Calculated properties

r2SCAN+rVV10 run on RbMgCl3 (space group P63/mmc) finished: cell volume per atom = 25.7 Å³ per atom